Calculated properties

monoclinic Cs2Na3LiAs2 in Pm, #6, neutral missing Cs atom (site 2 of 2), 32-atom simulation cell by r²SCAN+D4 (remark: doubtful) -> net spin magnetic moment per cell 0.500 μ_B, largest on-site spin moment 0.060 μ_B